DFT results

Na2MgMnCl6 [R3] / r2SCAN+U / field gradient Vzz (Mg): 0.037 ×10²¹ V/m² / field gradient's asymmetry (Mg): 0.00 / quadrupole coupling size (Mg): 0.177 MHz / highest NQR line (Mg): 0.053 MHz / field gradient Vzz (Mn): 0.104 ×10²¹ V/m² / field gradient's asymmetry (Mn): 0.00
GaMnBa2Se5 [Cmc21, No. 36] / r2SCAN+rVV10 / field gradient Vzz (Mn): -1.95 ×10²¹ V/m² / field gradient's asymmetry (Mn): 0.61 / quadrupole coupling size (Mn): 15.5 MHz / highest NQR line (Mn): 4.39 MHz / field gradient Vzz (Ga): -4.34 ×10²¹ V/m² / field gradient's asymmetry (Ga): 0.09
Al4Pd2Hf3 [C2/m, No. 12] / r²SCAN / field gradient Vzz (Pd): 3.05 ×10²¹ V/m² / field gradient's asymmetry (Pd): 0.56 / quadrupole coupling size (Pd): 48.7 MHz / highest NQR line (Pd): 13.9 MHz
VBe12 [I4/mmm] / r²SCAN / field gradient Vzz (V): -3.80 ×10²¹ V/m² / field gradient's asymmetry (V): 0.00 / quadrupole coupling size (V): 4.78 MHz / highest NQR line (V): 1.02 MHz
Cr3ZnNa4O8 [R-3m, No. 166] / r2SCAN+U / field gradient Vzz (Zn): 2.66 ×10²¹ V/m² / field gradient's asymmetry (Zn): 0.00 / quadrupole coupling size (Zn): 7.83 MHz / highest NQR line (Zn): 2.35 MHz / field gradient Vzz (Cr): 1.81 ×10²¹ V/m² / field gradient's asymmetry (Cr): 0.94
GaFrGe [P-6m2, No. 187] / r²SCAN / field gradient Vzz (Fr): -36.5 ×10²¹ V/m² / field gradient's asymmetry (Fr): 0.00 / field gradient Vzz (Ga): 12.3 ×10²¹ V/m² / field gradient's asymmetry (Ga): 0.00 / quadrupole coupling size (Ga): 50.8 MHz / highest NQR line (Ga): 25.4 MHz
Ni3AgO2F6 [P-3m1, No. 164] / r2SCAN+U / field gradient Vzz (Ag): -2.84 ×10²¹ V/m² / field gradient's asymmetry (Ag): 0.00 / field gradient Vzz (Ni): -0.34 ×10²¹ V/m² / field gradient's asymmetry (Ni): 0.49 / quadrupole coupling size (Ni): 1.34 MHz / highest NQR line (Ni): 0.697 MHz
C26H26F2O2Ti [C2, No. 5] / r2SCAN+rVV10 / field gradient Vzz (Ti): 3.44 ×10²¹ V/m² / field gradient's asymmetry (Ti): 0.16 / quadrupole coupling size (Ti): 20.5 MHz / highest NQR line (Ti): 4.39 MHz / field gradient Vzz (O): 17.4 ×10²¹ V/m² / field gradient's asymmetry (O): 0.72
PtPdBaO6 [P312, No. 149] / r²SCAN / field gradient Vzz (Ba): -9.91 ×10²¹ V/m² / field gradient's asymmetry (Ba): 0.00 / quadrupole coupling size (Ba): 56.6 MHz / highest NQR line (Ba): 28.3 MHz / field gradient Vzz (O): -10.3 ×10²¹ V/m² / field gradient's asymmetry (O): 0.56
ZnAu2Ca5 [I4/mcm, No. 140] / r²SCAN / field gradient Vzz (Zn): -0.30 ×10²¹ V/m² / field gradient's asymmetry (Zn): 0.00 / quadrupole coupling size (Zn): 0.883 MHz / highest NQR line (Zn): 0.265 MHz
Na2B12H12 [P21/c, No. 14] / r²SCAN / field gradient Vzz (Na): 0.57 ×10²¹ V/m² / field gradient's asymmetry (Na): 0.19 / quadrupole coupling size (Na): 1.43 MHz / highest NQR line (Na): 0.722 MHz
Pt3SrP [Cmcm, No. 63] / r²SCAN / field gradient Vzz (Sr): 1.86 ×10²¹ V/m² / field gradient's asymmetry (Sr): 0.72 / quadrupole coupling size (Sr): 13.7 MHz / highest NQR line (Sr): 2.19 MHz / field gradient Vzz (P): -2.86 ×10²¹ V/m² / field gradient's asymmetry (P): 0.80
TiGeMoO6 [P-31c, No. 163] / r2SCAN+U / field gradient Vzz (O): 6.67 ×10²¹ V/m² / field gradient's asymmetry (O): 0.70 / quadrupole coupling size (O): 4.13 MHz / highest NQR line (O): 1.15 MHz
Ru2Rb4OCl10 [I4/mmm, No. 139] / r2SCAN+rVV10 / field gradient Vzz (Ru): 8.47 ×10²¹ V/m² / field gradient's asymmetry (Ru): 0.00 / quadrupole coupling size (Ru): 94.2 MHz / highest NQR line (Ru): 28.3 MHz / field gradient Vzz (O): -1.21 ×10²¹ V/m² / field gradient's asymmetry (O): 0.00
CuAgO2 [C2/m, No. 12] / r²SCAN / field gradient Vzz (Ag): -13.2 ×10²¹ V/m² / field gradient's asymmetry (Ag): 0.43 / field gradient Vzz (Cu): -11.8 ×10²¹ V/m² / field gradient's asymmetry (Cu): 0.23 / quadrupole coupling size (Cu): 62.7 MHz / highest NQR line (Cu): 31.6 MHz
NbNi2TeSe [Pnma] / r2SCAN+rVV10 / field gradient Vzz (Nb): -3.10 ×10²¹ V/m² / field gradient's asymmetry (Nb): 0.17 / quadrupole coupling size (Nb): 24.0 MHz / highest NQR line (Nb): 3.99 MHz / field gradient Vzz (Te): -11.2 ×10²¹ V/m² / field gradient's asymmetry (Te): 0.15
Fe2BaC2 [I4/mmm, No. 139] / r²SCAN / field gradient Vzz (Ba): -21.1 ×10²¹ V/m² / field gradient's asymmetry (Ba): 0.00 / quadrupole coupling size (Ba): 121 MHz / highest NQR line (Ba): 60.3 MHz / field gradient Vzz (Fe): 6.03 ×10²¹ V/m² / field gradient's asymmetry (Fe): 0.00
SnLaSe [I4/mmm, No. 139] / r2SCAN+rVV10 / field gradient Vzz (Se): -4.58 ×10²¹ V/m² / field gradient's asymmetry (Se): 0.00
SnRu2Mg2 [P4/mbm, No. 127] / r²SCAN / field gradient Vzz (Mg): 1.97 ×10²¹ V/m² / field gradient's asymmetry (Mg): 0.55 / quadrupole coupling size (Mg): 9.46 MHz / highest NQR line (Mg): 2.70 MHz / field gradient Vzz (Ru): 7.59 ×10²¹ V/m² / field gradient's asymmetry (Ru): 0.17
Pt6La2GeB [I4mm, No. 107] / r²SCAN / field gradient Vzz (La): 1.88 ×10²¹ V/m² / quadrupole coupling size (La): 9.38 MHz / field gradient Vzz (Ge): -3.04 ×10²¹ V/m² / field gradient's asymmetry (Ge): 0.00
Al3Ir2NiHfSc2 [Amm2, No. 38] / r²SCAN / field gradient Vzz (Ni): 2.79 ×10²¹ V/m² / field gradient's asymmetry (Ni): 0.40 / quadrupole coupling size (Ni): 10.9 MHz / highest NQR line (Ni): 5.62 MHz
SnAu3Ba2 [Pmm2, No. 25] / r²SCAN / field gradient Vzz (Sn): 16.2 ×10²¹ V/m² / field gradient's asymmetry (Sn): 0.35
Sr2BaI6 [C2/m, No. 12] / r2SCAN+rVV10 / field gradient Vzz (Ba): 4.27 ×10²¹ V/m² / field gradient's asymmetry (Ba): 0.53 / quadrupole coupling size (Ba): 24.4 MHz / highest NQR line (Ba): 12.7 MHz / field gradient Vzz (Sr): 1.67 ×10²¹ V/m² / field gradient's asymmetry (Sr): 0.06
Y2MgGa2 [P4/mbm] / r²SCAN / field gradient Vzz (Y): -5.77 ×10²¹ V/m² / field gradient's asymmetry (Y): 0.77 / field gradient Vzz (Mg): 0.52 ×10²¹ V/m² / field gradient's asymmetry (Mg): 0.00 / quadrupole coupling size (Mg): 2.51 MHz / highest NQR line (Mg): 0.753 MHz